DFT results

IrNi6Ca3B2 [R-3m]; r2SCAN; energy above hull 0.0 meV/atom; cohesive energy 4.85 eV/atom; states at Fermi level 0.54 per eV per atom; unenhanced Sommerfeld coefficient 15.2 mJ/(mol K²); density 7.04 g/cm³; formation energy with spin-orbit coupling -0.379 eV/atom
NbFeSe3 [P2_1/m]; r2SCAN+rVV10; energy above hull 35 meV/atom; cohesive energy 4.69 eV/atom; states at Fermi level 0.15 per eV per atom; unenhanced Sommerfeld coefficient 1.75 mJ/(mol K²); density 5.83 g/cm³
Rh2RuY4 [I4/mmm]; r2SCAN; energy above hull 70 meV/atom; cohesive energy 5.39 eV/atom; states at Fermi level 0.53 per eV per atom; unenhanced Sommerfeld coefficient 8.68 mJ/(mol K²); density 6.98 g/cm³
BiGa3Au4La2 [P-4m2]; r2SCAN; energy above hull 67 meV/atom; cohesive energy 3.91 eV/atom; states at Fermi level 0.47 per eV per atom; unenhanced Sommerfeld coefficient 11.1 mJ/(mol K²); density 10.97 g/cm³; formation energy with spin-orbit coupling -0.678 eV/atom
La5Zn2Bi [I4/mcm]; r2SCAN; energy above hull 20 meV/atom; cohesive energy 3.61 eV/atom; states at Fermi level 0.75 per eV per atom; unenhanced Sommerfeld coefficient 14.24 mJ/(mol K²); density 6.82 g/cm³; formation energy with spin-orbit coupling -0.489 eV/atom
Ir6CrTi [P-6m2]; r2SCAN; energy above hull 37 meV/atom; cohesive energy 6.84 eV/atom; states at Fermi level 0.57 per eV per atom; unenhanced Sommerfeld coefficient 10.72 mJ/(mol K²); density 18.58 g/cm³; formation energy with spin-orbit coupling -0.477 eV/atom
YSc5In4 [P4/mmm]; r2SCAN; energy above hull 107 meV/atom; cohesive energy 3.81 eV/atom; states at Fermi level 0.59 per eV per atom; unenhanced Sommerfeld coefficient 14.0 mJ/(mol K²); density 5.43 g/cm³
La4CS3 [P2/c]; r2SCAN; energy above hull 4 meV/atom; cohesive energy 5.93 eV/atom; states at Fermi level 0.39 per eV per atom; unenhanced Sommerfeld coefficient 7.28 mJ/(mol K²); density 5.58 g/cm³
Pt4Ni3 [R3]; r2SCAN; energy above hull 47 meV/atom; cohesive energy 5.32 eV/atom; states at Fermi level 0.97 per eV per atom; unenhanced Sommerfeld coefficient 16.10 mJ/(mol K²); density 16.7 g/cm³; formation energy with spin-orbit coupling -0.074 eV/atom
Ca9Al4 [I4/m]; r2SCAN; energy above hull 37 meV/atom; cohesive energy 2.71 eV/atom; states at Fermi level 0.78 per eV per atom; unenhanced Sommerfeld coefficient 23.8 mJ/(mol K²); density 1.90 g/cm³
OsNi3Ce2 [R-3m]; r2SCAN; energy above hull 3 meV/atom; cohesive energy 5.33 eV/atom; states at Fermi level 1.09 per eV per atom; unenhanced Sommerfeld coefficient 15.42 mJ/(mol K²); density 11.36 g/cm³; formation energy with spin-orbit coupling -0.324 eV/atom
SnNbHf [I4/mmm]; r2SCAN; energy above hull 0.0 meV/atom; cohesive energy 5.70 eV/atom; states at Fermi level 0.42 per eV per atom; unenhanced Sommerfeld coefficient 2.94 mJ/(mol K²); density 10.34 g/cm³; formation energy with spin-orbit coupling -0.354 eV/atom
Sn4Zr8CN3 [P-3m1]; r2SCAN; energy above hull 43 meV/atom; cohesive energy 6.17 eV/atom; states at Fermi level 0.38 per eV per atom; unenhanced Sommerfeld coefficient 14.6 mJ/(mol K²); density 7.47 g/cm³; formation energy with spin-orbit coupling -1.133 eV/atom
Ir3Ca2Ge [R-3m]; r2SCAN; energy above hull 53 meV/atom; cohesive energy 5.50 eV/atom; states at Fermi level 0.59 per eV per atom; unenhanced Sommerfeld coefficient 8.34 mJ/(mol K²); density 11.4 g/cm³; formation energy with spin-orbit coupling -0.589 eV/atom
NpCuAg2O6 [C2/m]; r2SCAN+U; energy above hull 78 meV/atom; states at Fermi level 0.27 per eV per atom; unenhanced Sommerfeld coefficient 6.3 mJ/(mol K²); density 7.70 g/cm³; formation energy with spin-orbit coupling -1.451 eV/atom
Au4AgSb [Cmmm]; r2SCAN; energy above hull 105 meV/atom; cohesive energy 3.13 eV/atom; states at Fermi level 0.32 per eV per atom; unenhanced Sommerfeld coefficient 4.50 mJ/(mol K²); density 14.92 g/cm³; formation energy with spin-orbit coupling 0.064 eV/atom
W2TiB2 [P4/mbm]; r2SCAN; energy above hull 67 meV/atom; cohesive energy 7.20 eV/atom; states at Fermi level 0.19 per eV per atom; unenhanced Sommerfeld coefficient 2.25 mJ/(mol K²); density 12.9 g/cm³; formation energy with spin-orbit coupling -0.582 eV/atom
GaAgMg3 [C2/m]; r2SCAN; energy above hull 61 meV/atom; cohesive energy 2.28 eV/atom; states at Fermi level 0.33 per eV per atom; unenhanced Sommerfeld coefficient 3.85 mJ/(mol K²); density 4.33 g/cm³
La12In3Sn [P4/mmm]; r2SCAN; energy above hull 3 meV/atom; cohesive energy 4.03 eV/atom; states at Fermi level 1.18 per eV per atom; unenhanced Sommerfeld coefficient 44.6 mJ/(mol K²); density 6.77 g/cm³; formation energy with spin-orbit coupling -0.430 eV/atom
IrFeMnV [F-43m]; r2SCAN; energy above hull 94 meV/atom; cohesive energy 5.20 eV/atom; states at Fermi level 0.40 per eV per atom; unenhanced Sommerfeld coefficient 3.76 mJ/(mol K²); density 11.21 g/cm³; formation energy with spin-orbit coupling -0.282 eV/atom
CaNiIn5 [P4/mmm]; r2SCAN; energy above hull 18 meV/atom; cohesive energy 3.00 eV/atom; states at Fermi level 0.36 per eV per atom; unenhanced Sommerfeld coefficient 5.95 mJ/(mol K²); density 7.04 g/cm³
OsMo2B2 [Pnnm]; r2SCAN; energy above hull 50 meV/atom; cohesive energy 6.72 eV/atom; states at Fermi level 0.56 per eV per atom; unenhanced Sommerfeld coefficient 6.65 mJ/(mol K²); density 12.09 g/cm³; formation energy with spin-orbit coupling -0.366 eV/atom
Sc3Se4 [R-3m]; r2SCAN+rVV10; energy above hull 105 meV/atom; cohesive energy 5.23 eV/atom; states at Fermi level 0.29 per eV per atom; unenhanced Sommerfeld coefficient 4.83 mJ/(mol K²); density 4.62 g/cm³
CoNbZr [Fddd]; r2SCAN; energy above hull 117 meV/atom; cohesive energy 5.71 eV/atom; states at Fermi level 0.97 per eV per atom; unenhanced Sommerfeld coefficient 6.87 mJ/(mol K²); density 8.10 g/cm³